Computed values

InMnNi4 (P4/mmm, no. 123) / r²SCAN (remark: the magnetic order is undecided) / net magnetic moment: 0.14 μB/atom
As19Ba4Gd4Th12 (R3m, no. 160) / r2SCAN+rVV10 (remark: the magnetic order is undecided) / net magnetic moment: 0.36 μB/atom